Computed values

Compound; Symmetry; Theory; Cell volume V [Å³]; Number of atoms in the cell
K₂CuFeF₆; I4/mmm, tetragonal; r2SCAN+U; 273.6; 20